Simulation summary

- Pd₂P₂O₇ (C2/c): DFT-r2SCAN rate of change of the band gap with pressure 26.7 meV/GPa, calculated volume deformation potential of the band gap a_V -1.39 eV, calculated dE_g^dir/d ln V -1.03 eV, bulk modulus 52.1 GPa
- SrSF (C2/m): HSEsol+SOC minimum optical phonon frequency ω_min at the Γ point (imaginary modes negative) 97.59 cm-1
- Ni₃CuAl₆ (P3m1): SOGGA DOS within ~0.2 eV of E_F 0.236 states/eV per atom
- Ga3AlAsSb3 (P3m1): WC (remark: doubtful: it includes the strain energy of another functional's geometry) formation energy per atom -0.15 eV per atom
- IrCu₂Al₄ (Cmmm), under 1.5 GPa: DFT-r2SCAN largest Cu–ligand distance in the first coordination shell 3.038 Å, volume change -0.981 %
- KSH (P2₁/m): DFT-r2SCAN main component V_zz of the EFG tensor at K 0.143 ×10²¹ V/m², electric field gradient asymmetry η at the potassium nucleus 0.62, absolute value of the nuclear quadrupole coupling constant of potassium 0.209 MHz, maximum potassium nuclear quadrupole resonance (NQR) frequency 0.111 MHz, main component V_zz of the EFG tensor at H 2.28 ×10²¹ V/m², electric field gradient asymmetry η at the hydrogen nucleus 0.00
- RaSr₂As₂ (P-3m1): r²SCAN+rVV10 E_hull 0.0 meV per atom, cohesive energy 3.64 eV per atom, volumetric mass density 4.90 g/cm3, SOC-corrected formation energy -1.309 eV per atom
- Ag₉GaS₆ (P1): HSE06 + spin-orbit coupling S_undoped(600 K) with DOS scattering -721 uV/K, S_undoped(900 K) with DOS scattering -467 uV/K
- B2NAs (C2), sheet, 1 layer: rev-vdW-DF2 energy of cleavage 0.09 J/m2
- AgCrBr₄ (P2/m): r²SCAN+U+rVV10 electron effective mass m* 2.80 m_e
- Fe₆NiRh₄Ga (Pmmm), double counting: fixed, bands: r2scan, kelvin: 600: r²SCAN+DMFT at 600 K with a fixed double counting magnetic-ion share of the DMFT DOS at the gap edge where that share is smaller (0 if gapless or if a wide band sets the gap) 0.00 %
- YAg₂SbS₄ (P2/m): DFT-r2SCAN (remark: has imaginary modes) ε_inf 11.7, optical index n 3.42, refractive index anisotropy (Δn) 0.465, optical reflectivity at photon energies below E_g 0.300, electronic polarizability 31.9 Å³ per formula unit, maximum polar LO phonon wavenumber 275 cm-1
- SiO₂ (001) (P4₁2₁2)/MgSe (100) interface: r²SCAN+rVV10 shortest nearest-neighbor distance across the interface 1.88 Å
- CuFeCr₄Se₄S₄ (F-43m): DFT-HSE06 calculated energy band gap 0.91 eV
- SrGe(BO3)2 (R-3): MPB, on r²SCAN with the gap of HSE06 short-wavelength limit of anomalous group-velocity dispersion in a waveguide 569 nm
- CaPd₂Si₂ (P4/nmm): DFT-r2SCAN ratio of absorption cross-section to particle volume for a small sphere suspended in water at wavelengths of 400 to 700 nm 35 μm²/μm³, ratio of absorption cross-section to particle volume for a small sphere suspended in water at wavelengths of 700 to 1350 nm 4.2 μm²/μm³
- Sc₂Mg₂IrIn₆ (P4/mmm): DFT-r2SCAN imaginary part of the interband dielectric function at 0.5 eV 61, imaginary part of the interband dielectric function at 0.75 eV 47, imaginary part of the interband dielectric function at 1 eV 31, imaginary part of the interband dielectric function at 1.25 eV 29, imaginary part of the interband dielectric function at 1.5 eV 33, imaginary part of the interband dielectric function at 2 eV 22
- Ca₂AgAl₂ (C2/m): DFT-r2SCAN bulk elastic modulus 48 GPa
- HfFeGa₂ (Pnma): DFT-r2SCAN orbital-resolved DOS at E_F for Hf 5d (eV⁻¹ per Hf atom) 0.58, orbital-resolved DOS at E_F for Fe 3d (eV⁻¹ per Fe atom) 0.75, orbital-resolved DOS at E_F for Ga 4s (eV⁻¹ per Ga atom) 0.024, orbital-resolved DOS at E_F for Ga 4p (eV⁻¹ per Ga atom) 0.17
- geversite (PtSb₂): DFT-r2SCAN distance between the nearest platinum and antimony atoms 2.70 Å
- Pt₂ScInTe₅ (C2/m): r²SCAN+rVV10 magnetic moment 0.00 Bohr magnetons per atom
- ZnGa₈Al₆ (P-3): DFT-r2SCAN width of the photon-energy range with hyperbolic dispersion 0.00 eV, absorptive part ε_2 of the interband dielectric function averaged from 800 to 2500 nm 91
- LaIr₁₂B₆ (R-3m): DFT-r2SCAN (remark: metallic, and in good metals electrons carry most of the heat) Pugh's ductility index (B/G) 3.63, speed of longitudinal sound waves 4.84 km s⁻¹, transverse elastic wave velocity v_t 2.17 km s⁻¹, average sound velocity 2.45 km s⁻¹, Debye temperature θ_D 310 K, minimum lattice thermal conductivity κ_min 0.92 W/(m K)
- CuNiP (F-43m): DFT-PBEsol minimum optical phonon frequency ω_min at the Γ point (imaginary modes negative) 197.2 cm-1, electron-phonon interaction constant lambda 0.313, mean free path of electrons at 300 K 8.991 nm